crystal & symmetry & method & result \\
\hline
Ag1 Cl6 Rb1 Tc1 & P-31c, No. 163 & r2SCAN+rVV10 & effective mass of holes in the a–b plane 48 mₑ \\
Br9 Cs3 Tl1 V2 & C2/m, No. 12 & r2SCAN+U+rVV10 & [101] hole mass 13 mₑ; hole eff. mass (17° from [10−1]) 49 mₑ \\